Calculated properties

* monoclinic double perovskite Sr2InNbO6, at T = 300 K: r2SCAN Λ_median of heat-carrying phonons 23 nm, median phonon group velocity (heat-carrying modes) 3.0 km/s, median relaxation time τ of the heat carriers 6.7 ps
* GaGeSe (R-3m), at 300 K: r2SCAN+rVV10 Λ_median of heat-carrying phonons 94 nm, median phonon group velocity (heat-carrying modes) 2.0 km/s, median relaxation time τ of the heat carriers 44 ps
* CsEr6CI12 (R-3, no. 148), at T = 300 K: r2SCAN+rVV10 Λ_median of heat-carrying phonons 22 nm, median phonon group velocity (heat-carrying modes) 1.4 km/s, median relaxation time τ of the heat carriers 14 ps
* CaSnI4 (C2/m, no. 12), at T = 300 K: r2SCAN+rVV10 Λ_median of heat-carrying phonons 11 nm, median phonon group velocity (heat-carrying modes) 1.3 km/s, median relaxation time τ of the heat carriers 9.2 ps
* SrV3O7 (Pnma, no. 62), at T = 300 K: r2SCAN+U Λ_median of heat-carrying phonons 9.5 nm, median phonon group velocity (heat-carrying modes) 2.5 km/s, median relaxation time τ of the heat carriers 4.5 ps
* La2AgGaS5 (Cmc21, no. 36), at T = 300 K: r2SCAN Λ_median of heat-carrying phonons 9.0 nm, median phonon group velocity (heat-carrying modes) 2.0 km/s, median relaxation time τ of the heat carriers 5.3 ps
* Lu3RuO7 (Amm2, no. 38), at T = 600 K: r2SCAN Λ_median of heat-carrying phonons 13 nm, median phonon group velocity (heat-carrying modes) 2.7 km/s, median relaxation time τ of the heat carriers 4.5 ps
* Sr6TiO8 (Fm-3m, no. 225), at T = 300 K: r2SCAN Λ_median of heat-carrying phonons 38 nm, median phonon group velocity (heat-carrying modes) 3.2 km/s, median relaxation time τ of the heat carriers 10 ps
* LaY3S6 (P21/m, no. 11), at T = 300 K: r2SCAN Λ_median of heat-carrying phonons 37 nm, median phonon group velocity (heat-carrying modes) 2.6 km/s, median relaxation time τ of the heat carriers 14 ps
* ZnAl4As4Se (R3m), at 600 K: r2SCAN Λ_median of heat-carrying phonons 50 nm, median phonon group velocity (heat-carrying modes) 2.7 km/s, median relaxation time τ of the heat carriers 18 ps
* Cs2AlP3O10 (P21/c), at 300 K: r2SCAN Λ_median of heat-carrying phonons 6.2 nm, median phonon group velocity (heat-carrying modes) 1.6 km/s, median relaxation time τ of the heat carriers 4.4 ps
* NaMnO2 (Pmmn, no. 59), at T = 300 K: r2SCAN+U Λ_median of heat-carrying phonons 15 nm, median phonon group velocity (heat-carrying modes) 3.7 km/s, median relaxation time τ of the heat carriers 3.7 ps
* ScOI (C2/m), at 300 K: r2SCAN+rVV10 Λ_median of heat-carrying phonons 11 nm, median phonon group velocity (heat-carrying modes) 2.2 km/s, median relaxation time τ of the heat carriers 5.9 ps
* wurtzite-stannite Ag2ZnGeS4, at T = 300 K: r2SCAN Λ_median of heat-carrying phonons 32 nm, median phonon group velocity (heat-carrying modes) 1.7 km/s, median relaxation time τ of the heat carriers 14 ps
* In2AlAsSe3 (Cm, no. 8), at T = 600 K: r2SCAN+rVV10 Λ_median of heat-carrying phonons 22 nm, median phonon group velocity (heat-carrying modes) 1.7 km/s, median relaxation time τ of the heat carriers 13 ps
* Sr4FeNbO8 (Cmmm), at 300 K: r2SCAN+U Λ_median of heat-carrying phonons 2.2 nm, median phonon group velocity (heat-carrying modes) 3.2 km/s, median relaxation time τ of the heat carriers 0.73 ps
* Ho2Se3 (Fddd, no. 70), at T = 300 K: r2SCAN+rVV10 Λ_median of heat-carrying phonons 60 nm, median phonon group velocity (heat-carrying modes) 1.8 km/s, median relaxation time τ of the heat carriers 28 ps
* PtP2S6 (C2, no. 5), at T = 300 K: r2SCAN+rVV10 Λ_median of heat-carrying phonons 130 nm, median phonon group velocity (heat-carrying modes) 3.1 km/s, median relaxation time τ of the heat carriers 40 ps
* Ca2MgMnSe4 (P2/m), at 600 K: r2SCAN Λ_median of heat-carrying phonons 6.5 nm, median phonon group velocity (heat-carrying modes) 2.4 km/s, median relaxation time τ of the heat carriers 2.5 ps
* OsO3F2 (P21/c, no. 14), at T = 300 K: r2SCAN+rVV10 Λ_median of heat-carrying phonons 9.2 nm, median phonon group velocity (heat-carrying modes) 1.5 km/s, median relaxation time τ of the heat carriers 6.2 ps
* CoFeCrO4 (Imma, no. 74), at T = 600 K: r2SCAN+U Λ_median of heat-carrying phonons 59 nm, median phonon group velocity (heat-carrying modes) 3.8 km/s, median relaxation time τ of the heat carriers 13 ps
* BiFeO4 (I41md, no. 109), at T = 600 K: r2SCAN+U Λ_median of heat-carrying phonons 21 nm, median phonon group velocity (heat-carrying modes) 2.8 km/s, median relaxation time τ of the heat carriers 6.6 ps
* SrCaFe2As2F2 (P4mm, no. 99), at T = 300 K: r2SCAN Λ_median of heat-carrying phonons 22 nm, median phonon group velocity (heat-carrying modes) 2.4 km/s, median relaxation time τ of the heat carriers 9.2 ps
* MgInCrO4 (P4122), at 600 K: r2SCAN+U Λ_median of heat-carrying phonons 120 nm, median phonon group velocity (heat-carrying modes) 3.5 km/s, median relaxation time τ of the heat carriers 25 ps
* SnGeO4 (Cmmm), at 600 K: r2SCAN Λ_median of heat-carrying phonons 25 nm, median phonon group velocity (heat-carrying modes) 4.3 km/s, median relaxation time τ of the heat carriers 5.4 ps
* M-type GdTaO4 (C2/c, no. 15), at T = 600 K: r2SCAN Λ_median of heat-carrying phonons 8.9 nm, median phonon group velocity (heat-carrying modes) 2.7 km/s, median relaxation time τ of the heat carriers 3.2 ps
* BaMn(SO4)2 (R-3, no. 148), at T = 300 K: r2SCAN+U Λ_median of heat-carrying phonons 12 nm, median phonon group velocity (heat-carrying modes) 2.4 km/s, median relaxation time τ of the heat carriers 4.5 ps
* Sn3O4 (P21/c), at 300 K: r2SCAN+rVV10 Λ_median of heat-carrying phonons 85 nm, median phonon group velocity (heat-carrying modes) 2.2 km/s, median relaxation time τ of the heat carriers 32 ps
* InHfTaO6 (P-31c, no. 163), at T = 300 K: r2SCAN Λ_median of heat-carrying phonons 78 nm, median phonon group velocity (heat-carrying modes) 2.7 km/s, median relaxation time τ of the heat carriers 19 ps
* CaGaIrO6 (P-31c, no. 163), at T = 300 K: r2SCAN Λ_median of heat-carrying phonons 26 nm, median phonon group velocity (heat-carrying modes) 2.6 km/s, median relaxation time τ of the heat carriers 9.8 ps
* MgMnSbO6 (P-31c, no. 163), at T = 300 K: r2SCAN+U Λ_median of heat-carrying phonons 28 nm, median phonon group velocity (heat-carrying modes) 3.5 km/s, median relaxation time τ of the heat carriers 8.1 ps
* YZn3N3 (P63/mmc, no. 194), at T = 300 K: r2SCAN Λ_median of heat-carrying phonons 13 nm, median phonon group velocity (heat-carrying modes) 3.0 km/s, median relaxation time τ of the heat carriers 4.9 ps